DFT results

Calculations on N at the S position (NS) in Sr2Zn2O2SeS (space group P3m1, trigonal) (at the chemical potential limit most favorable to the defect) with r2SCAN with HSE06 band edges (remark: further charges may be stable) yield a formation energy with Fermi level at valence band top (charge 0) of 2.50 eV and a formation energy with Fermi level at valence band top (charge -1) of 3.52 eV.
Calculations on Ca4Nb2O9 (space group P-1, triclinic) with r2SCAN yield an electrons per atom (filled shells, Nb 4d) of 2.6, a band centre from the valence band top (filled shells, Nb 4d) of -3.51 eV, an electrons per atom (filled shells, O 2p) of 5.1 and a band centre from the valence band top (filled shells, O 2p) of -1.96 eV.
With r2SCAN, we obtain for the (11-21) facet of NiCuBi2 (space group P-3m1, trigonal) (spin polarization neglected) a surface energy of 0.72 J/m2.
With PET-MAD-S 1.6 (machine-learned potential), we obtain for B2 iron monosilicide (under biaxial strain of +1% in the (111) plane) a lowest optical phonon at the zone centre (negative if imaginary) of 324.3 cm⁻¹.
Calculations on La5Pt3 (space group P6_3/mcm, hexagonal) with r2SCAN yield an interband ε2 (0.5 eV) of 94, an interband ε2 (0.75 eV) of 66, an interband ε2 (1 eV) of 67, an interband ε2 (1.25 eV) of 38, an interband ε2 (1.5 eV) of 28 and an interband ε2 (2 eV) of 14.
With r2SCAN+rVV10 shifted to the HSE06 gap, we obtain for AgIn2SbTe2 (space group Cmc2_1, orthorhombic) a calculated onset above band gap of 0.10 eV, an onset of direct absorption at 10 per μm of 1.45 eV, a direct absorption at 589 nm of 26 per μm and an efficiency of an ideal solar cell 0.5 μm thick by direct absorption of 12.5 %.
With HSE06, we obtain for Sc at the Si position (ScSi) in glassy SiN1.333 (remark: this method failed its lab check in oxides; a learned potential made the glass; the carrier often lies away from the defect) a standard deviation over sites of the transition level above valence band (0/-1) of 0.42 eV.
Calculations on electron carriers in ordered BaSe1.5S0.5 (space group P1, triclinic) with HSE06 + spin-orbit coupling yield a Seebeck coefficient at 900 K (doping 1e+18 per cm³) of -687 μV/K, a Seebeck coefficient at 900 K (doping 1e+19 per cm³) of -489 μV/K, a Seebeck coefficient at 900 K (doping 1e+20 per cm³) of -290 μV/K and a Seebeck coefficient at 900 K (doping 1e+21 per cm³) of -95 μV/K.